Calculated properties

formula & method & remark & result \\
\hline
InGaP$_{2}$ (112) (P$\bar{4}$m2) [zincblende (110)]/AlInP$_{2}$ (100) (P$\bar{4}$m2) [zincblende (110)] interface, fit 3 & r²SCAN+rVV10 & not checked against measurements & band offset VBM(InGaP$_{2}$) − VBM(AlInP$_{2}$) 0.24 eV; band offset CBM(InGaP$_{2}$) − CBM(AlInP$_{2}$) -0.18 eV \\
BaS (100) (Fm$\bar{3}$m)/K$_{3}$OI (100) (Pm$\bar{3}$m) interface & r²SCAN+rVV10 with HSE06 band edges & - & band offset VBM(BaS) − VBM(K$_{3}$OI) -0.25 eV; band offset CBM(BaS) − CBM(K$_{3}$OI) 0.46 eV \\
KBr (100) (Fm$\bar{3}$m)/CdZnTe$_{2}$ (100) (P$\bar{4}$m2) [zincblende (110)] interface & r²SCAN+rVV10 with HSE06 band edges & - & band offset VBM(KBr) − VBM(CdZnTe$_{2}$) -1.99 eV; band offset CBM(KBr) − CBM(CdZnTe$_{2}$) 2.00 eV \\
InSe (0001) (P6$_{3}$/mmc)/Y$_{2}$Ge$_{2}$O$_{7}$ (100) (P4$_{3}$2$_{1}$2) interface & r²SCAN+rVV10 with HSE06 band edges & - & band offset VBM(InSe) − VBM(Y$_{2}$Ge$_{2}$O$_{7}$) 3.64 eV; band offset CBM(InSe) − CBM(Y$_{2}$Ge$_{2}$O$_{7}$) -1.07 eV \\
CaF$_{2}$ (111) (Fm$\bar{3}$m)/Sr$_{2}$TiO$_{4}$ (001) (I4/mmm) interface & r²SCAN+rVV10 with HSE06 band edges & - & band offset VBM(CaF$_{2}$) − VBM(Sr$_{2}$TiO$_{4}$) -4.00 eV; band offset CBM(CaF$_{2}$) − CBM(Sr$_{2}$TiO$_{4}$) 1.95 eV \\
I-42m Ag2ZnSnS4(001) on I41/amd TiO2(112) & r²SCAN+rVV10 with HSE06 band edges & - & band offset VBM(Ag$_{2}$ZnSnS$_{4}$) − VBM(TiO$_{2}$) 2.87 eV; band offset CBM(Ag$_{2}$ZnSnS$_{4}$) − CBM(TiO$_{2}$) 0.599 eV \\
ZnS (110) (F$\bar{4}$3m)/ZnF$_{2}$ (110) (P4$_{2}$/mnm) interface & r²SCAN+rVV10 with HSE06 band edges & - & band offset VBM(ZnS) − VBM(ZnF$_{2}$) 3.09 eV; band offset CBM(ZnS) − CBM(ZnF$_{2}$) 0.340 eV \\
PdS (110) (P4$_{2}$/m)/YF$_{3}$ (010) (Pnma) interface & r²SCAN+rVV10 with HSE06 band edges & - & band offset VBM(PdS) − VBM(YF$_{3}$) 3.55 eV; band offset CBM(PdS) − CBM(YF$_{3}$) -5.88 eV \\
HfO$_{2}$ (110) (Fm$\bar{3}$m)/ScNiBi (110) (F$\bar{4}$3m) interface & r²SCAN+rVV10 with HSE06 band edges & - & band offset VBM(HfO$_{2}$) − VBM(ScNiBi) -4.31 eV; band offset CBM(HfO$_{2}$) − CBM(ScNiBi) 0.92 eV \\
F-43m GaAs(110) on R-3c InF3(01-12) & r²SCAN+rVV10 with HSE06 band edges & - & band offset VBM(GaAs) − VBM(InF$_{3}$) 5.22 eV; band offset CBM(GaAs) − CBM(InF$_{3}$) 0.0878 eV \\
CoAl$_{2}$O$_{4}$ (100) (Fd$\bar{3}$m)/LiF (100) (Fm$\bar{3}$m) interface & r²SCAN+rVV10 with HSE06 band edges & - & band offset VBM(CoAl$_{2}$O$_{4}$) − VBM(LiF) 2.03 eV; band offset CBM(CoAl$_{2}$O$_{4}$) − CBM(LiF) -4.73 eV \\
Bi$_{2}$TeO$_{5}$ (100) (Aem2)/BeTe (110) (F$\bar{4}$3m) interface & r²SCAN+rVV10 with HSE06 band edges & - & band offset VBM(Bi$_{2}$TeO$_{5}$) − VBM(BeTe) -2.38 eV; band offset CBM(Bi$_{2}$TeO$_{5}$) − CBM(BeTe) -1.67 eV \\
AlSb (110) (F$\bar{4}$3m)/Gd$_{2}$O$_{3}$ (110) (Ia$\bar{3}$) interface & r²SCAN+rVV10 with HSE06 band edges & 4f levels left out & band offset VBM(AlSb) − VBM(Gd$_{2}$O$_{3}$) 3.15 eV; band offset CBM(AlSb) − CBM(Gd$_{2}$O$_{3}$) -0.687 eV \\
P41212 TeO2(100) on Fm-3m MgS(100) & r²SCAN+rVV10 with HSE06 band edges & - & band offset VBM(TeO$_{2}$) − VBM(MgS) -1.07 eV; band offset CBM(TeO$_{2}$) − CBM(MgS) -0.780 eV \\
R-3m B(11-20) on Pm-3m ScF3(110) & r²SCAN+rVV10 with HSE06 band edges & - & band offset VBM(B) − VBM(ScF$_{3}$) 7.39 eV; band offset CBM(B) − CBM(ScF$_{3}$) 0.65 eV \\
FeSi (110) (P2$_{1}$3)/MgSc$_{2}$S$_{4}$ (110) (Fd$\bar{3}$m) interface & r²SCAN+rVV10 with HSE06 band edges & - & band offset VBM(FeSi) − VBM(MgSc$_{2}$S$_{4}$) 1.55 eV; band offset CBM(FeSi) − CBM(MgSc$_{2}$S$_{4}$) 0.40 eV \\
F-43m CdSe(100) on I-42d CuInTe2(001), fit 2 & r²SCAN+rVV10 with HSE06 band edges & not checked against measurements & band offset VBM(CdSe) − VBM(CuInTe$_{2}$) -1.09 eV; band offset CBM(CdSe) − CBM(CuInTe$_{2}$) -0.53 eV \\
CaGeN$_{2}$ (001) (I$\bar{4}$2d)/Ga$_{2}$AsP (001) (P$\bar{4}$m2) [zincblende (100)] interface & r²SCAN+rVV10 with HSE06 band edges & - & band offset VBM(CaGeN$_{2}$) − VBM(Ga$_{2}$AsP) -1.21 eV; band offset CBM(CaGeN$_{2}$) − CBM(Ga$_{2}$AsP) 1.04 eV \\
MgTe (10$\bar{1}$0) (P6$_{3}$mc)/RaF$_{2}$ (111) (Fm$\bar{3}$m) interface & r²SCAN+rVV10 with HSE06 band edges & - & band offset VBM(MgTe) − VBM(RaF$_{2}$) 3.57 eV; band offset CBM(MgTe) − CBM(RaF$_{2}$) -1.12 eV \\
Fm-3m CaO(100) on P63/mmc Na3As(0001) & r²SCAN+rVV10 with HSE06 band edges & - & band offset VBM(CaO) − VBM(Na$_{3}$As) -2.45 eV; band offset CBM(CaO) − CBM(Na$_{3}$As) 2.15 eV \\
R-3m NaInSe2(01-12) on Fd-3m Ge(111), fit 3 & r²SCAN+rVV10 with HSE06 band edges & - & band offset VBM(NaInSe$_{2}$) − VBM(Ge) -2.08 eV; band offset CBM(NaInSe$_{2}$) − CBM(Ge) -0.974 eV \\
lithium cobalt oxide (10$\bar{1}$4)/indium phosphide (110) & r²SCAN+rVV10 with HSE06 band edges & - & band offset VBM(LiCoO$_{2}$) − VBM(InP) -0.977 eV; band offset CBM(LiCoO$_{2}$) − CBM(InP) 1.89 eV \\
ZnS (110) (F$\bar{4}$3m)/SnNb$_{2}$O$_{6}$ (100) (C2/c) interface & r²SCAN+rVV10 with HSE06 band edges & - & band offset VBM(ZnS) − VBM(SnNb$_{2}$O$_{6}$) 0.237 eV; band offset CBM(ZnS) − CBM(SnNb$_{2}$O$_{6}$) 1.16 eV \\
Ga$_{2}$AsP (100) (P$\bar{4}$m2) [zincblende (110)]/GaAs (110) (F$\bar{4}$3m) interface & r²SCAN+rVV10 with dielectric-dependent hybrid r²SCAN band edges & not checked against measurements & band offset VBM(Ga$_{2}$AsP) − VBM(GaAs) -0.21 eV; band offset CBM(Ga$_{2}$AsP) − CBM(GaAs) 0.29 eV \\
Immm K2PtS2(001) on Pnma GeS(001) & r²SCAN+rVV10 with HSE06 band edges & - & band offset VBM(K$_{2}$PtS$_{2}$) − VBM(GeS) 0.15 eV; band offset CBM(K$_{2}$PtS$_{2}$) − CBM(GeS) 0.87 eV \\
La$_{2}$O$_{3}$ (01$\bar{1}$1) (P$\bar{3}$m1)/AlN (11$\bar{2}$0) (P6$_{3}$mc) interface & r²SCAN+rVV10 with HSE06 band edges & - & band offset VBM(La$_{2}$O$_{3}$) − VBM(AlN) -1.02 eV; band offset CBM(La$_{2}$O$_{3}$) − CBM(AlN) -1.39 eV \\
I4/mmm Bi2O2Se(112) on I4/mmm Sr2ZnN2(110) & r²SCAN+rVV10 with HSE06 band edges & - & band offset VBM(Bi$_{2}$O$_{2}$Se) − VBM(Sr$_{2}$ZnN$_{2}$) -0.48 eV \\
Pmc21 ScAlN2(010) [wurtzite (10-10)] on Fm-3m PbSe(100) & r²SCAN+rVV10 with HSE06 band edges & - & band offset VBM(ScAlN$_{2}$) − VBM(PbSe) -1.26 eV; band offset CBM(ScAlN$_{2}$) − CBM(PbSe) 2.64 eV \\
BaAl$_{2}$Te$_{4}$ (100) (P4/nbm)/AgInO$_{2}$ (01$\bar{1}$2) (R$\bar{3}$m) interface & r²SCAN+rVV10 with HSE06 band edges & - & band offset VBM(BaAl$_{2}$Te$_{4}$) − VBM(AgInO$_{2}$) 1.12 eV; band offset CBM(BaAl$_{2}$Te$_{4}$) − CBM(AgInO$_{2}$) 1.51 eV \\
NaBiO$_{3}$ (0001) (R$\bar{3}$)/Cr$_{2}$O$_{3}$ (01$\bar{1}$2) (R$\bar{3}$c) interface & r²SCAN+rVV10 with HSE06 band edges & - & band offset VBM(NaBiO$_{3}$) − VBM(Cr$_{2}$O$_{3}$) -1.39 eV; band offset CBM(NaBiO$_{3}$) − CBM(Cr$_{2}$O$_{3}$) -3.30 eV \\
I-42d CdSiAs2(110) on I-42d CdGeAs2(110) & r²SCAN+rVV10 with HSE06 band edges & not checked against measurements & band offset VBM(CdSiAs$_{2}$) − VBM(CdGeAs$_{2}$) -0.27 eV; band offset CBM(CdSiAs$_{2}$) − CBM(CdGeAs$_{2}$) 0.73 eV \\
P63cm YInO3(11-20) on I-42d CdGeAs2(100) & r²SCAN+rVV10 with HSE06 band edges & - & band offset VBM(YInO$_{3}$) − VBM(CdGeAs$_{2}$) -2.65 eV; band offset CBM(YInO$_{3}$) − CBM(CdGeAs$_{2}$) 0.47 eV \\